DFT results

K3Cu2AgC6 in C2/m by vdW-DF-cx (remark: doubtful: it includes the strain energy of another functional's geometry) => energy of mixing from KCuC2 and KAgC2 in the P4/mmm structure 0.967 meV/atom